Calculations on Ba3Sr2Pb2Te4 in R-3m, rhombohedral with optB86b-vdW yield a unit cell volume (hexagonal axes, Z = 3) of 1291 Å³. With r2SCAN+U, we obtain for ZnNiPt3O8 in R-3m a unit cell volume (hexagonal axes) of 475.4 Å³ and a number of atoms in the cell of 39.